a-Ga₂₄Sb₉Se₆₇ was studied in r2SCAN+rVV10, where its mass density ρm equals 4.787 g/cm3, its bond length (mean) equals 2.473 Å and its formation energy per atom (E_form) equals -0.375 eV per atom.
TbTa₂Os₂ (I4/mmm, tetragonal) was studied in r2SCAN, where its mass per unit volume equals 14.72 g/cm3, its formation energy with respect to competing phases equals 6 meV per atom and its N(EF) equals 0.52 per eV per atom.
Within r2SCAN, SmIrSb (Pnma, orthorhombic) is found to have a mass per unit volume of 11.70 g/cm3, a formation energy with respect to competing phases of -7 meV per atom and a N(EF) of 0.46 per eV per atom.
Ba₂SrMgTa₂O₉ (P3m1, trigonal) was studied in r2SCAN, where its mass per unit volume equals 7.36 g/cm3, its formation energy with respect to competing phases equals 8 meV per atom and its cohesive energy of the solid equals 6.58 eV per atom.